First-principles data

With DFT (PBEsol), we obtain for MnPt$_{2}$Cd (P4/mmm, #123) a magnetic moment of 0.00 μB/formula unit.